With r2SCAN+rVV10, averaged at 300 K, we obtain for TlIn3(BO3)4 (R-3c) a direction-averaged hole mass of 2.21 mₑ. Calculations on As2S9 (C2221) with r2SCAN+rVV10, without spin-orbit coupling, averaged at 300 K, over all directions yield a direction-averaged hole mass of 2.94 mₑ. With r2SCAN+rVV10, averaged at 300 K, we obtain for Mg2ZnO3 (P-3m1) a direction-averaged hole mass of 2.70 mₑ.